HSE06 gives the (011) face of triclinic CaSi₂O₅ (top layer Si, then O, from the bulk band edges) a surface EA of 0.8 eV.

r2SCAN predicts that the (0001) face of rhombohedral Ba₂SrWO₆ (space group R3̄) (top layer half a layer of Sr, then Ba, from the bulk band edges) has a surface EA of 0.0 eV.

HSE06 gives the (001) face of monoclinic dithallium tritelluride (space group C2/c) (top layer half a layer of Te, then Te and Tl, from the bulk band edges) a surface EA of 4.0 eV.

HSE06 predicts that the (100) face of monoclinic IrSb₂ (space group P2₁/c) (top layer Sb, then Ir, from the bulk band edges) has a surface EA of 4.1 eV.